Simulation summary

At the r²SCAN+rVV10 level, BePO3F (space group P2221) shows a ρ of 2.50 g/cc, a decomposition energy (negative if stable) of 5 meV/atom and an atomisation energy per atom of 5.59 eV atom⁻¹.
According to DFT-r2SCAN, CsBiF6 (space group R-3) has a ρ of 5.06 g/cc, a decomposition energy (negative if stable) of -128 meV/atom and an atomisation energy per atom of 3.44 eV atom⁻¹.
At the DFT-r2SCAN level, cubic Ba1 Bi1 Hf1 O6 Rb1 (space group F-43m) shows a ρ of 7.99 g/cc, a decomposition energy (negative if stable) of 12 meV/atom and an atomisation energy per atom of 5.29 eV atom⁻¹.
At the DFT-r2SCAN level, orthorhombic zirconium copper silicide (ZrCuSi) (space group Pnma) shows a ρ of 6.56 g/cc, a decomposition energy (negative if stable) of -33 meV/atom, an atomisation energy per atom of 5.46 eV atom⁻¹ and a density of states at the Fermi energy of 0.39 per eV per atom.
At the DFT-r2SCAN level, Ni12Sn3Te2 (space group I-4m2) shows a ρ of 9.01 g/cc, a decomposition energy (negative if stable) of 57 meV/atom, an atomisation energy per atom of 4.23 eV atom⁻¹ and a density of states at the Fermi energy of 0.40 per eV per atom.
According to DFT-r2SCAN, cubic sodium scandium oxide (Na3ScO3) (space group Pm-3m) has a ρ of 3.04 g/cc and an atomisation energy per atom of 4.50 eV atom⁻¹.
At the DFT-PBE level, huntite-type dysprosium aluminium borate shows a ρ of 4.30 g/cc and a decomposition energy (negative if stable) of 1 meV/atom.
According to r²SCAN+rVV10, ZrAsSe (space group P4/nmm) has a ρ of 6.90 g/cc, an atomisation energy per atom of 5.14 eV atom⁻¹ and a density of states at the Fermi energy of 0.35 per eV per atom.
According to DFT-r2SCAN, tetragonal Fe-Al compound Fe5Al4 (space group I4/mmm) (without spin polarization) has a ρ of 5.99 g/cc, an atomisation energy per atom of 3.93 eV atom⁻¹ and a density of states at the Fermi energy of 0.988 per eV per atom.
At the DFT-r2SCAN level, pseudobrookite-type Sc2TiO5 shows a ρ of 3.62 g/cc and an atomisation energy per atom of 7.02 eV atom⁻¹.
According to r²SCAN+rVV10, monoclinic potassium yttrium bismuth selenide (K2YBiSe4) (space group P2/m) has a ρ of 4.91 g/cc, a decomposition energy (negative if stable) of 0 meV/atom and an atomisation energy per atom of 3.94 eV atom⁻¹.
At the r²SCAN+rVV10 level, Cs2Ni3Se4 (space group Fmmm) shows a ρ of 5.37 g/cc, a decomposition energy (negative if stable) of -68 meV/atom and an atomisation energy per atom of 3.79 eV atom⁻¹.